Task: estimate the r²SCAN+rVV10 result for NaTlTe2 (P63/mmc).
Answer: cell volume V (8 atoms) 282.1 Å³

Task: estimate the r²SCAN+D3(BJ)-ATM result for Ga$_2$InB$_2$As$_5$ (No. 44).
Answer: unit-cell volume (Z = 2) 389.3 Å³

Q: What does WC give for W$_2$MnRu$_3$ intermetallic (No. 123) (remark: not the ground state)?
A: The unit cell volume (Z = 1) is 82.76 Å³.

Task: estimate the r²SCAN+rVV10 result for Na3Al16Ge2 (Cmmm).
Answer: unit cell volume 766.5 Å³ and number of atoms in the cell 42

Task: estimate the r²SCAN+U+rVV10 result for FeCs$_4$SbCl$_{12}$ (No. 123).
Answer: unit cell volume (18 atoms) 532.3 Å³ and volume per atom 29.57 Å³

Task: estimate the SevenNet-l3i5 (machine-learned potential) result for the yttrium aluminum oxide YAlO$_3$ (No. 62).
Answer: volume of the conventional unit cell 209.8 Å³ and number of atoms in the cell 20

Q: What does PET-OMat-S (machine-learned potential) give for MgGeAs$_2$ (No. 33)?
A: The cell volume V (16 atoms) is 410.4 Å³.

Q: What does PET-OMat-S (machine-learned potential) give for the vanadium indium oxide VIn$_3$O$_6$ (No. 146)?
A: The unit cell volume (hexagonal axes) is 378.3 Å³ and the number of formula units Z is 3.

Task: estimate the optPBE-vdW result for the calcium scandium oxide Ca$_3$Sc$_2$O$_7$ (No. 139).
Answer: cell volume 334.1 Å³, number of formula units Z 2 and volume per atom 13.92 Å³

Q: What does PET-OMat-S+D3(BJ) (machine-learned potential) give for La2TiO5 (Pnma)?
A: The volume of the unit cell (Z = 4) is 491.8 Å³ and the volume per atom is 15.37 Å³.

Q: What does r²SCAN+U give for SrCa7Mn7TiO22 (Cm)?
A: The cell volume (Z = 2) is 867.2 Å³.

Q: What does r2SCAN give for Y$_2$ScIn intermetallic (No. 123)?
A: The volume of the unit cell is 108.5 Å³ and the number of atoms in the cell is 4.

Q: What does vdW-DF3-opt1 give for Mg$_2$AuIn intermetallic (No. 65)?
A: The cell volume V (Z = 2) is 156.5 Å³.

Q: What does MACE-MPA-0 (machine-learned potential) give for the gadolinium copper oxide Gd$_2$CuO$_4$ (No. 139)?
A: The unit cell volume is 182.2 Å³, the number of formula units Z is 2 and the volume per atom is 13.02 Å³.

Task: estimate the r2SCAN result for the rhodium gallium silicide Rh$_2$GaSi (No. 123).
Answer: volume of the unit cell (Z = 1) 53.12 Å³

Task: estimate the mBEEF result for D019 Al$_3$Y.
Answer: conventional cell volume 156.1 Å³ and number of formula units Z 2

Q: What does HSEsol give for CdBa$_7$As$_{16}$S$_{32}$ (No. 1)?
A: The unit cell volume is 1453 Å³, the number of formula units Z is 1 and the volume per atom is 25.94 Å³.

Q: What does PET-OMat-S (machine-learned potential) give for Fe$_4$CoNi$_5$ intermetallic (No. 123)?
A: The cell volume V (Z = 1) is 111.2 Å³.

Task: estimate the PBEsol result for the lithium indium oxide LiInO$_2$ (No. 166).
Answer: volume of the unit cell (hexagonal axes, 12 atoms) 162.0 Å³

Q: What does r²SCAN+rVV10 give for HfBi$_2$O$_4$Se (No. 7)?
A: The cell volume V is 250.6 Å³ and the number of formula units Z is 2.

Q: What does r²SCAN+rVV10 give for ordered NaTa$_{0.5}$Nb$_{0.5}$Te$_2$ (No. 187)?
A: The volume of the conventional unit cell is 199.9 Å³, the number of atoms in the cell is 8 and the volume per atom is 24.99 Å³.

Task: estimate the PBEsol result for Ga7P2Bi2Sb3 (R3m).
Answer: unit cell volume (hexagonal axes, 42 atoms) 1129 Å³

Q: What does PET-OMat-S (machine-learned potential) give for SiGa (No. 216)?
A: The cell volume V is 183.2 Å³, the number of formula units Z is 4 and the volume per atom is 22.90 Å³.

Task: estimate the vdW-DF-C09 result for TaRu$_3$ intermetallic (No. 194).
Answer: volume of the unit cell 115.4 Å³ and number of atoms in the cell 8